First-principles data

Within r2SCAN+U, MnB4O7 (Cmcm) is found to have a highest phonon frequency of 1343 cm-1, a highest longitudinal phonon frequency at gamma of 1343 cm-1, a mean phonon frequency of 650 cm-1, a Debye temperature of the mean phonon frequency of 1246 K, a widest phonon gap of 0 cm-1 and a zero point energy of 120.8 meV/atom.
InAs/In₀.₂₅Al₀.₇₅As₀.₇₅Sb₀.₂₅ on InAs(001) was studied in HSE06 + spin-orbit coupling, where its electron barrier from the first layer into the second equals 0.983 eV, its hole barrier from the first layer into the second equals -0.0494 eV, its calculated first layer's gap equals 0.300 eV and its calculated second layer's gap equals 1.23 eV.
ordered Mg₀.₅Cd₀.₅Y₃Al₂ (P4/mmm, no. 123) (superlattice with a 1 + 1 repeat) was studied in hybrid DFT (HSE06), where its volume equals 24.4 Å³/atom.
γ′-TiCo₃ (-1.5% biaxial strain parallel to (001)) was studied in AM05+SOC, where its density of states within about 0.2 eV of the Fermi level equals 1.251 states/eV per atom, its largest spin moment on one atom equals 1.093 μB and its largest orbital moment on one atom, in size equals 0.062 μB.
CaAu₂In (Fm3̄m, no. 225) was studied in WC, where its formation energy equals -0.62 eV/atom.
The (11-20) surface of Ca7GeTe8F48 (R3m) was studied in DFT (r2SCAN), where its surface energy equals 0.30 J/m2.
Within DFT (r2SCAN), a neutral Cu vacancy in 2H-YCuO₂ (P6₃/mmc, no. 194) (Cu-rich growth conditions) is found to have a unrelaxed formation energy of 2.25 eV.
BiZnO₃ (R3, no. 146) was studied in DFT (r2SCAN), where its non-polar reference's energy above the crystal equals 57.8 meV/atom.
Ti₁₀O₁₃ (C2/m, no. 12) was studied in r2SCAN+U, where its mean Bader charge (Ti) equals 1.84 e and its mean Bader charge (O) equals -1.41 e.
ZrRuSi (Pnma, no. 62) was studied in SOGGA, where its formation energy equals -1.00 eV/atom.
Ca2Rh4SnGe3 (P-4m2) was studied in hybrid DFT (HSE06), where its calculated band gap equals 0.00 eV.
Within DFT (r2SCAN), a neutral Bi vacancy in Rh3Bi2Se2 (C2/m) (site 4i at 0.48 0 0.21, Bi-rich) is found to have a formation energy of 1.61 eV.
Within r2SCAN+rVV10 with HSE06 band edges, trigonal La₂O₃(0001) deposited on rhombohedral Sr₂NI(0001) is found to have a valence offset (film less substrate) of -0.06 eV and a conduction offset (film less substrate) of 2.42 eV.
Within r2SCAN+rVV10, SrSb₂O₄ (C2/m, no. 12) (evaluated at temperature T = 300 K) is found to have a lattice thermal conductivity (a) of 1.1 W/(m K), a lattice thermal conductivity (b) of 8.9 W/(m K) and a lattice thermal conductivity (c) of 2.1 W/(m K).
Within DFT (r2SCAN), SrCaGaGe (Amm2) is found to have a shear modulus of 32.2 GPa, a Young's modulus of 76.7 GPa, a Poisson ratio of 0.19, a density of 4.05 g/cm³, a hydrostatic bulk modulus of 41.2 GPa and a universal anisotropy index of 0.22.
Within DFT (r2SCAN), AgNiIn2Bi2 (F222) (remark: without LO-TO splitting) is found to have a highest zone-center phonon frequency of 139 cm-1.
Within perturbation theory (r2SCAN), CuCdGaS₃ (Cc, no. 9) (temperature: 600, bands: hse06, carriers: holes, doping: 19) is found to have an electronic permittivity, as AMSET was given it of 7.0.
Within r2SCAN+rVV10, SnTeSe (C2/m, no. 12) is found to have a mean on site force constant (Sn) of 117 N/m, a mean on site force constant (Te) of 83 N/m and a mean on site force constant (Se) of 88 N/m.
Mg₂NiAu₃ (R3̄m, no. 166) was studied in hybrid DFT (HSE06), where its bulk modulus equals 109 GPa.
Within r2SCAN+rVV10, C₁₆H₂₄N₆O₂₂ (P1̄, no. 2) is found to have an electron density of states mass of 18 m_e, an effective density of conduction states at 300 K of 1.8e+21 per cm³, a distance to the next conduction band of 0.18 eV, a hole mass of 9.9 m_e, a hole density of states mass of 11 m_e and an effective density of valence states at 300 K of 8.7e+20 per cm³.
Within DFT (r2SCAN), Mg₂CdS₃ (C2/m, no. 12) is found to have a density of 3.85 g/cm³, an energy above competing phases of 47 meV/atom and a cohesive energy of 3.56 eV/atom.
Within DFT (r2SCAN), Hf₃Zr₂In₂ (C2/m, no. 12) is found to have an electrons per atom (filled shells, Hf 5d) of 3.0, a band centre from the Fermi level (filled shells, Hf 5d) of -1.53 eV, an electrons per atom (filled shells, Zr 4d) of 3.1, a band centre from the Fermi level (filled shells, Zr 4d) of -1.40 eV, an electrons per atom (filled shells, In 5s) of 1.1 and a band centre from the Fermi level (filled shells, In 5s) of -6.23 eV.
A neutral Au vacancy (next to 4 Ag and 8 Au) in Au₃Ag (Cmmm, no. 65) (supercell of 32 atoms, under gold-rich conditions) was studied in r2SCAN+SOC (remark: doubtful: it includes the strain energy of another functional's geometry), where its formation energy equals 0.72 eV.
TiRu₃O₈ (Immm, no. 71) (evaluated at temperature T = 300 K) was studied in DFT (r2SCAN), where its frequency below which heat is carried (50%) equals 89 cm-1 and its frequency below which heat is carried (90%) equals 217 cm-1.